formula; space group; method; remark; result
CrPtGa; Cm; r2SCAN; -; stiffness matrix element C46 11.2 GPa
CsCl-type CuZr; -; r2SCAN; -; "stiffness matrix element C11 168 GPa; stiffness matrix element C12 105 GPa; stiffness matrix element C44 47.2 GPa"
intermetallic Y2Pt2Al; C2/c; r2SCAN; -; "stiffness matrix element C44 34.6 GPa; stiffness matrix element C55 42.6 GPa; stiffness matrix element C66 58.1 GPa; stiffness matrix element C15 -10.7 GPa; stiffness matrix element C25 8.9 GPa; stiffness matrix element C35 -9.2 GPa"
YMg15; P-6m2; r2SCAN; -; "stiffness matrix element C11 62.7 GPa; stiffness matrix element C12 37.0 GPa; stiffness matrix element C13 17.6 GPa; stiffness matrix element C33 85.5 GPa; stiffness matrix element C44 23.1 GPa"
yttrium scandium germanide (YScGe2); Amm2; r2SCAN; -; "stiffness matrix element C44 54.1 GPa; stiffness matrix element C55 37.2 GPa; stiffness matrix element C66 98.7 GPa"
Ba3O5Si; I4/mcm; r2SCAN; -; "stiffness matrix element C11 118 GPa; stiffness matrix element C12 51.8 GPa; stiffness matrix element C13 68.9 GPa; stiffness matrix element C33 142 GPa; stiffness matrix element C44 51.1 GPa; stiffness matrix element C66 40.5 GPa"
barium chromium oxide (Ba3CrO6); Cmc21; r2SCAN; -; "stiffness matrix element C11 55.1 GPa; stiffness matrix element C12 25.0 GPa; stiffness matrix element C13 25.6 GPa; stiffness matrix element C22 50.0 GPa; stiffness matrix element C23 25.6 GPa; stiffness matrix element C33 83.6 GPa"
intermetallic Sc3HfAl8; R3m; r2SCAN; -; "stiffness matrix element C11 219 GPa; stiffness matrix element C12 43.2 GPa; stiffness matrix element C13 48.0 GPa; stiffness matrix element C33 212 GPa; stiffness matrix element C44 91.0 GPa; stiffness matrix element C14 5.5 GPa"
Na(H3PO4)(H2PO4); P21/c; r2SCAN; -; stiffness matrix element C46 0.6 GPa
C3H12NNaO8P2; P-1; r²SCAN+rVV10; -; "stiffness matrix element C11 60.2 GPa; stiffness matrix element C12 23.7 GPa; stiffness matrix element C13 17.4 GPa; stiffness matrix element C22 58.4 GPa; stiffness matrix element C23 28.0 GPa; stiffness matrix element C33 55.8 GPa"
rubidium selenide (Rb2Se3); Cmc21; r²SCAN+rVV10 and r²SCAN; -; "stiffness matrix element C11 33.5 GPa; stiffness matrix element C12 14.6 GPa; stiffness matrix element C13 9.7 GPa; stiffness matrix element C22 28.2 GPa; stiffness matrix element C23 11.0 GPa; stiffness matrix element C33 27.0 GPa"
As2CaO8Sr2; R-3m; r2SCAN; -; "stiffness matrix element C11 150 GPa; stiffness matrix element C12 56.0 GPa; stiffness matrix element C13 62.4 GPa; stiffness matrix element C33 223 GPa; stiffness matrix element C44 32.9 GPa; stiffness matrix element C14 -0.6 GPa"
intermetallic Sc6AuGa5; Cmmm; r2SCAN; -; "stiffness matrix element C44 65.8 GPa; stiffness matrix element C55 67.1 GPa; stiffness matrix element C66 11.2 GPa"
IrPtZn2; P4/mmm; r2SCAN; -; "stiffness matrix element C11 265 GPa; stiffness matrix element C12 201 GPa; stiffness matrix element C13 177 GPa; stiffness matrix element C33 295 GPa; stiffness matrix element C44 110 GPa; stiffness matrix element C66 116 GPa"
RbSSe2SiTl; C2/m; r²SCAN+rVV10; -; "stiffness matrix element C11 32.9 GPa; stiffness matrix element C12 4.4 GPa; stiffness matrix element C13 13.5 GPa; stiffness matrix element C22 45.7 GPa; stiffness matrix element C23 5.4 GPa; stiffness matrix element C33 45.6 GPa"
bismuth tantalum oxide (Bi2Ta6O19); P63/mcm; r2SCAN; elastically unstable; "stiffness matrix element C11 218 GPa; stiffness matrix element C12 285 GPa; stiffness matrix element C13 85.6 GPa; stiffness matrix element C33 325 GPa; stiffness matrix element C44 70.9 GPa"